Task: estimate the r2SCAN meta-GGA result for AgZnAl in #156.
Answer: shear modulus of elasticity 34.3 GPa, tensile modulus 92.2 GPa, Poisson coefficient 0.34, density 7.02 g cm⁻³, K 98.4 GPa and AU 0.75

Task: estimate the r2SCAN with HSE06 band edges result for a Sr interstitial (Sr_i) in SrB2O4 in #60 (Δμ at the growth limit of lowest defect ΔHf) (remark: further charges may be stable).
Answer: formation energy (EF = Eg/2) 2.91 eV